First-principles data

With r2SCAN+rVV10, we obtain for an orthorhombic AlTaO4(010)/cubic GaN(110) junction a work of separation of 1.63 J m-2, a shortest nearest-neighbour distance across the interface of 1.93 Å and an interface dipole of -0.612 eV.